According to SevenNet-0 (machine-learned potential), TiNi3Al4 [I4/mmm] has a unit cell volume of 210.4 Å³ and a number of atoms in the cell of 16.
According to DFT (PBE), hexagonal close-packed magnesium has a unit cell volume of 45.72 Å³ and a number of atoms in the cell of 2.
According to DFT (PBEsol), Mg5S4Se [Imm2, orthorhombic] has a unit cell volume of 464.1 Å³ and a number of formula units Z of 2.
According to vdW-DF2, AuYSTe [R-3m, rhombohedral] has a unit cell volume (hexagonal axes, Z = 6) of 677.0 Å³ and a volume per atom of 28.21 Å³.
At the DFT-LDA level, MgSnO3 [Cmcm] shows a volume of the unit cell of 209.1 Å³ and a number of atoms in the cell of 20.
At the r²SCAN+rVV10 level, Sn3BaS4 [Pm, monoclinic] shows a unit cell volume of 208.1 Å³ and a number of atoms in the cell of 8.
At the r²SCAN+rVV10 level, C10H12N2NiO6S2 [P-1, triclinic] shows a volume of the unit cell (Z = 1) of 309.2 Å³ and a volume per atom of 9.370 Å³.
At the HSE06 hybrid DFT level, Al5RuSc [P4/mmm, tetragonal] shows a unit cell volume (7 atoms) of 118.5 Å³ and a volume per atom of 16.93 Å³.